First-principles data

compound  space group  functional  result
Cs₄Ca₃InCl₁₂  Im3̄m  r²SCAN+rVV10  electron DOS effective mass 3.5 m_0; effective density of states for electrons at T = 300 K 1.7e+20 per cm³; CB1–CB2 separation within the CBM spin channel 2.68 eV; hole effective mass 2.7 m_0; effective hole mass for density of states calculations 4.5 m_0; NV (300 K) 2.4e+20 per cm³
Sc4ZrNi5  P4/mmm  PET-OMat-S (machine-learned potential)  ΔHf -0.47 eV per atom